| Formula | Space group | Functional | Result |
|---|---|---|---|
| A15 trivanadium silicide | #223 | r²SCAN | unit-cell volume (8 atoms) 102.3 Å³ |
| BrCsGeO6 | #149 | MACE-MPA-0 (machine-learned potential) | unit-cell volume 151.4 Å³; number of atoms in the cell 9 |
| N3Nb2Ta | #12 | PBE | unit-cell volume 259.8 Å³; number of atoms in the cell 24 |
| BaClF3Zn | #36 | r²SCAN | unit-cell volume (Z = 4) 409.4 Å³ |
| Al5GaN6 | #38 | PBEsol | unit-cell volume (24 atoms) 239.9 Å³; volume per atom 9.995 Å³ |
| Co2Si | Pnma | PET-OMATPES (a learned potential that was trained on r2SCAN), at its own relaxed structure and not DFT's | unit-cell volume 125.3 Å³; number of atoms in the cell 12 |
| V2Se | P4/nmm | r2SCAN+D3(BJ) | unit-cell volume (Z = 2) 92.72 Å³; volume per atom 15.45 Å³ |
| Bi2CaO6Sn | #187 | PBEsol | unit-cell volume (10 atoms) 155.1 Å³ |
| potassium tetrafluoroargentate(III) | #12 | r²SCAN | unit-cell volume 202.7 Å³; number of formula units Z 2 |
| selenium hexafluoride | #148 | r2SCAN+D4 | unit-cell volume (hexagonal axes) 281.4 Å³; number of atoms in the cell 21 |
| titanium diberyllide | #227 | r²SCAN | unit-cell volume (Z = 8) 265.9 Å³ |
| AgCaF6Ni | #15 | r2SCAN+U | unit-cell volume (Z = 4) 488.5 Å³ |
| fluorite-type PtAl2 | Fm-3m | r²SCAN | unit-cell volume 205.8 Å³; number of formula units Z 4 |
| barium digermanide | #164 | r2SCAN+D3(BJ) | unit-cell volume (3 atoms) 82.34 Å³ |
| CuMgMnPtSe4 | #156 | r2SCAN+rVV10 | unit-cell volume 156.3 Å³; number of atoms in the cell 8; volume per atom 19.54 Å³ |
| Sb4AlP5 | I-4m2 | r²SCAN | unit-cell volume (20 atoms) 522.0 Å³; volume per atom 26.10 Å³ |